Computed values

HSE06+D3(BJ) gives HfNb$_{2}$Te$_{6}$ [P-31m, No. 162] a DOS near E$_{F}$ (about ±0.4 eV) of 0.456 states/eV per atom, a Hill shear modulus of 40.33 GPa, a VRH Young's modulus of 96.58 GPa, a highest Gamma-point phonon wavenumber of the calculated cell of 258.1 cm^-1, a mixing enthalpy with respect to P-3m1 HfTe$_{2}$ and P-3m1 NbTe$_{2}$ of 32.48 meV/atom and a ν$_{VRH}$ of 0.197.
HSE06 predicts that neodymium orthoferrite (NdFeO$_{3}$) [Pnma, No. 62] (remark: 4f moments left out) has a net spin moment of 0.00 Bohr magnetons per atom.
LDA gives InAl$_{3}$P$_{3}$Sb [Pmm2, No. 25] (under uniaxial strain of +1% in the [001] direction) (remark: doubtful) a harmonic mean of the directional hole effective masses of 0.238 m_e.
r2SCAN gives TmZn2 [Imma] a shear modulus of 51.0 GPa, a Young's modulus of 126 GPa, a Poisson ratio of 0.23, a calculated density of 8.81 g/cm³, a K of 79.0 GPa and a universal anisotropy index A^U of 0.14.
r2SCAN+SOC predicts that NiAs-type niobium monosulfide has a DOS near E$_{F}$ (about ±0.2 eV) of 0.661 states/eV per atom.
r2SCAN gives Y$_{2}$Pt$_{4}$ZnAl$_{3}$ [P-4m2, No. 115] a mean Y Bader volume of 15.4 Å³, a mean Pt Bader volume of 29.0 Å³, a mean Zn Bader volume of 13.8 Å³ and a mean Al Bader volume of 7.0 Å³.
r2SCAN predicts that YbPdSb [F-43m] has an occupied Sb 5s band center relative to the Fermi level of -9.28 eV, a Sb 5p electron count per atom (filled states) of 3.5 and an occupied Sb 5p band center relative to the Fermi level of -2.43 eV.
r2SCAN predicts that Co$_{3}$Ru$_{3}$Al$_{5}$Ge [Cmm2, No. 35] has a cell length a of 4.138 angstrom, a cell length b of 12.42 angstrom, a c-axis lattice parameter of 5.773 angstrom, a calculated density of 7.695 g/cm³ and a ⟨d$_{NN}$⟩ of 2.494 angstrom.
r2SCAN predicts that thortveitite-type scandium pyrogermanate [C2/m, No. 12] has a volume per atom of 12.5 Å³/atom.
r2SCAN gives KCoZrS$_{3}$ [Cmcm, No. 63] a ΔE$_{f}$ of -1.46 eV atom⁻¹.
r2SCAN+rVV10 gives C$_{4}$H$_{10}$N$_{4}$O$_{2}$ [C2/c, No. 15] an electric field gradient V$_{zz}$ at O of -21.9 ×10²¹ V/m², an EFG asymmetry parameter η at the O site of 0.51, an unsigned quadrupole coupling constant (QCC) of O of 13.6 MHz and a highest O NQR frequency of 3.89 MHz.
r2SCAN+rVV10 gives a film of CrBr$_{3}$(0001) on hexagonal MoTe$_{2}$(0001) a separation work of 0.301 J m-2, a shortest interatomic distance across the interface of 4.00 angstrom and an interface dipole of -0.00465 eV.